Hf2ZrFe9 in R-3m by DFT-r2SCAN -> 5d orbital population per Hf atom (occupied states) 3.2, band center ε_5d − E_F of occupied Hf states -2.40 eV, 4d orbital population per Zr atom (occupied states) 3.1, band center ε_4d − E_F of occupied Zr states -2.37 eV, 3d orbital population per Fe atom (occupied states) 6.8, band center ε_3d − E_F of occupied Fe states -2.46 eV
C16H16O5S in P-1 by r2SCAN+rVV10 -> V_zz(S) 7.44 ×10²¹ V/m², electric field gradient asymmetry η at the sulfur nucleus 0.09, magnitude of e²qQ/h at the S site 12.5 MHz, highest pure quadrupole resonance frequency of sulfur 6.25 MHz
NaCaSiO3(OH) in P21 by DFT-r2SCAN -> mean onsite force constant of the sodium atoms 56 N/m, mean onsite force constant of the calcium atoms 144 N/m, mean onsite force constant of the hydrogen atoms 176 N/m, mean onsite force constant of the silicon atoms 739 N/m, mean onsite force constant of the oxygen atoms 298 N/m
YbYAgS3 in C2/m by DFT-r2SCAN -> reflectance (λ = 450 nm) 25 %, reflectance (λ = 550 nm) 22 %, reflectance (λ = 633 nm) 21 %, reflectance (λ = 650 nm) 20 %
η-AuSn4 in Ccce by DFT-r2SCAN -> electron-phonon coupling strength 0.84, relative contribution of the three lowest phonon branches to λ 24 %, critical temperature for superconductivity 3.2 K, anisotropic superconducting transition temperature 3.2 K, McMillan T_c 3.4 K, Tc (Allen-Dynes) 3.6 K [measured: AuSn4 (orthorhombic, Aea2): superconducting temperature 2.38 K]
Mg14NiCoO16 in Pmmm by DFT-HSE06 -> largest absolute integrated magnetization in any Co atomic sphere 2.59 μ_B, largest absolute integrated magnetization in any Ni atomic sphere 1.68 μ_B
Pb2ZnFeO6 in R3 by r2SCAN+U -> Fe-site μ_spin magnitude (incl. SOC) 3.90 μ_B
Sc2Mg2AuHgZn2 in P-4m2 by DFT-r2SCAN -> ω_p 4.76 eV, rms electron group velocity at E_F 7.25 ×10⁵ m/s, ρ_0λ product 16.9 ×10⁻¹⁶ Ω m², smallest intraband plasma frequency 4.35 eV, maximum Drude plasma frequency 4.95 eV, ρλ along the most favorable axis 15.6 ×10⁻¹⁶ Ω m²
Ba6Bi2SbN in P21/c by r2SCAN+rVV10 -> average electron effective mass 0.23 m_0
CdSbAt in P21/m by r2SCAN+rVV10 -> ratio of bulk to shear moduli (K/G) 1.55, longitudinal acoustic velocity 2.08 km s⁻¹, speed of sound (transverse waves) 1.22 km s⁻¹, average acoustic velocity 1.36 km s⁻¹, Θ_D 119 K, minimum lattice contribution to the thermal conductivity 0.22 W/(m K)
NiPo in P63/mmc by DFT-r2SCAN -> shear modulus G 33.1 GPa, E-modulus 89.0 GPa, Poisson ratio 0.35, theoretical density 11 g/cm^3, bulk modulus B 95.4 GPa, elastic anisotropy (universal index) 0.03
Sr(SCN)2 in C2/c by DFT-r2SCAN -> average electron effective mass 2.20 m_0